DFT results

r²SCAN gives Rh 3d in alpha-Rh2As (reference: rhodium, in space group 225) a core-electron binding energy (CEBE) measured from the Fermi level of 306.86 eV, a core-level shift of -0.34 eV, an initial-state core-level shift of -0.63 eV and a core-hole screening contribution to the binding energy shift of 0.29 eV.
r²SCAN predicts that Zr 3d in tetragonal zirconium telluride Zr5Te4 (I4/m) (reference: zirconium, in space group 194) has a core-electron binding energy (CEBE) measured from the Fermi level of 178.91 eV, a core-level shift of 0.11 eV, an initial-state core-level shift of 0.20 eV and a core-hole screening contribution to the binding energy shift of -0.09 eV.